Simulation summary

When SrMnO3 (strontium manganite) (space group R-3c, #167) is calculated with DFT (PBEsol) (remark: not the ground state), the volume of the unit cell (hexagonal axes) is 325.0 Å³ and the number of formula units Z is 6.
When Mg3Zn2F10 (space group C2/m, #12) is calculated with r2SCAN meta-GGA, the unit-cell volume is 341.7 Å³ and the number of formula units Z is 2.
When InAlP2 (space group P-4m2, #115) is calculated with AM05, the conventional cell volume is 91.29 Å³, the number of atoms in the cell is 4 and the volume per atom is 22.82 Å³.
We ran LAK on AgGaGe5 (space group P4/mmm, #123) and found that its cell volume is 144.3 Å³ and its number of atoms in the cell is 7.
When ThRu2Ge2 (space group I4/mmm, #139) is calculated with r2SCAN meta-GGA, the cell volume V (Z = 2) is 182.2 Å³.
When TaCr2Ga (space group P4/mmm) is calculated with r2SCAN meta-GGA, the cell volume (4 atoms) is 57.55 Å³.
We ran AM05+U on NiZnC6N6 (space group Fm-3m) and found that its unit cell volume is 1050 Å³, its number of atoms in the cell is 56 and its volume per atom is 18.75 Å³.
When monoclinic lanthanum phosphate is calculated with r2SCAN meta-GGA, the unit cell volume is 308.6 Å³ and the number of atoms in the cell is 24.
When HfZrBr8 (space group P2, #3) is calculated with optB88-vdW, the cell volume V is 319.6 Å³ and the number of atoms in the cell is 10.
When Sr3PbO4 (space group Amm2, #38) is calculated with SevenNet-0 (machine-learned potential), the volume of the conventional unit cell is 289.3 Å³, the number of formula units Z is 2 and the volume per atom is 18.08 Å³.
We ran r2SCAN meta-GGA on Hf4PbSiAs6 (space group I-42m, #121) and found that its cell volume (24 atoms) is 468.4 Å³ and its volume per atom is 19.52 Å³.
When ScSbSeTe2 (space group R3m, #160) is calculated with DFT-LDA, the volume of the conventional unit cell (hexagonal axes) is 412.0 Å³, the number of formula units Z is 3 and the volume per atom is 27.46 Å³.
We ran r²SCAN+rVV10 on LiCdI3 (space group P3m1) and found that its cell volume V is 171.4 Å³ and its number of atoms in the cell is 5.
When TaNbMoC2 (space group R3m) is calculated with r2SCAN meta-GGA, the unit-cell volume (hexagonal axes, Z = 3) is 185.7 Å³.
We ran r²SCAN+rVV10 on Cs2TeCl4F2 (space group I4/mmm, #139) and found that its unit cell volume is 520.4 Å³ and its number of formula units Z is 2.
We ran r2SCAN meta-GGA on Ba2N (space group R-3m) and found that its cell volume V (hexagonal axes, Z = 3) is 319.1 Å³.